Calculated properties

Formula, Space group, Method, Extinction ratio of the wire-grid polarizer at 193 nm [dB], WGP transmittance T at λ = 193 nm [%]
FeGaN2, Pna2_1, "Meep, on r2SCAN with the gap of HSE06", 29.6, 27